Formula & Symmetry & Case & observed & Method & Result \\
\hline
B2 YZn & Pm-3m & at 2 GPa & - & DFT-PBEsol & isotropically averaged linear thermal expansion coefficient (TEC) at 300 K 11.03 ppm/°C; thermodynamic Grüneisen parameter γth at 300 K 1.252; CP(T = 300 K) 50.44 J/(mol K); entropy at 298.15 K 82.18 J/(mol K) \\
wurtzite AlN & - & - & linear thermal expansion coefficient 4 10⁻⁶/K (hexagonal, single crystal, whisker), heat capacity 30.4 J/(mol K) (ceramic, 98-99.8% purity), standard entropy 20.2 J/(mol K) (single crystal, 298 K) & DFT (r2SCAN) & isotropically averaged linear thermal expansion coefficient (TEC) at 300 K 2.804 ppm/°C; thermodynamic Grüneisen parameter γth at 300 K 0.751; CP(T = 300 K) 29.76 J/(mol K); entropy at 298.15 K 19.572 J/(mol K) \\
Ru₄AlSn₃ & Im3̄m, no. 229 & - & - & DFT-PBEsol & isotropically averaged linear thermal expansion coefficient (TEC) at 300 K 9.162 ppm/°C; thermodynamic Grüneisen parameter γth at 300 K 2.213; CP(T = 300 K) 192.48 J/(mol K); entropy at 298.15 K 253.92 J/(mol K) \\
rock-salt ScN & Fm-3m & - & linear thermal expansion coefficient 8.1 10⁻⁶/K (Debye-Scherrer X-ray diffraction), heat capacity 37 J/(mol K), standard entropy 30 J/(mol K) & DFT (LDA) & isotropically averaged linear thermal expansion coefficient (TEC) at 300 K 7.045 ppm/°C; thermodynamic Grüneisen parameter γth at 300 K 1.704; CP(T = 300 K) 37.56 J/(mol K); entropy at 298.15 K 28.72 J/(mol K) \\
Li4BaSr3P4 & C2/m & - & - & PET-OMAD-S (machine-learned potential) & isotropically averaged linear thermal expansion coefficient (TEC) at 300 K 12.95 ppm/°C; thermodynamic Grüneisen parameter γth at 300 K 0.984; CP(T = 300 K) 273.4 J/(mol K); entropy at 298.15 K 370.9 J/(mol K) \\
pyrite-type MgSe₂ & - & - & - & DFT (r2SCAN) & isotropically averaged linear thermal expansion coefficient (TEC) at 300 K 12.57 ppm/°C; thermodynamic Grüneisen parameter γth at 300 K 1.218; CP(T = 300 K) 71.07 J/(mol K); entropy at 298.15 K 99.69 J/(mol K) \\
CuAgGa₂Se₄ & I4̄, no. 82 & - & - & DFT-PBEsol & isotropically averaged linear thermal expansion coefficient (TEC) at 300 K 6.720 ppm/°C; thermodynamic Grüneisen parameter γth at 300 K 0.767; CP(T = 300 K) 190.64 J/(mol K); entropy at 298.15 K 307.60 J/(mol K) \\
InGaTe5 & I-4 & - & - & DFT (r2SCAN) & isotropically averaged linear thermal expansion coefficient (TEC) at 300 K 13.44 ppm/°C; CTE perpendicular to c at 300 K 15.06 ppm/°C; c-axis coefficient of thermal expansion (CTE) at 300 K 10.21 ppm/°C; thermodynamic Grüneisen parameter γth at 300 K 0.582; CP(T = 300 K) 171.15 J/(mol K); entropy at 298.15 K 320.95 J/(mol K) \\